Computed values

1. Ti2PdCu2 (No. 129): a learned potential, quasi-harmonic to first order, on a structure that the potential relaxed and DFT didn't average linear thermal expansion coefficient at room temperature (machine-learning potential) 10.2 ppm/K, mean linear thermal expansion coefficient from 300 to 1000 K predicted by a machine-learning potential 10.7 ppm/K, Grüneisen γ (300 K, ML potential) 1.67, thermal pressure coefficient at room temperature from a machine-learning potential 4.53 MPa/K, MLIP-predicted coefficient of thermal expansion αa at room temperature 9.9 ppm/K, αb (300 K, MLIP) 9.9 ppm/K